Computed values

crystal  symmetry  theory  result
Zr<sub>6</sub>Rh<sub>16</sub>Si<sub>7</sub>  Fm-3m  DFT (r2SCAN)  cell volume V 1714 Å³; number of formula units Z 4
Ti<sub>11</sub>CrAl<sub>4</sub>  Amm2  DFT (r2SCAN)  cell volume (32 atoms) 529.3 Å³
La<sub>2</sub>MgGeO<sub>6</sub>  R3  r²SCAN+U  unit cell volume (hexagonal axes, 210 atoms) 2474 Å³
cubic Laves phase ZrIr<sub>2</sub>  -  DFT (r2SCAN)  unit-cell volume (24 atoms) 402.7 Å³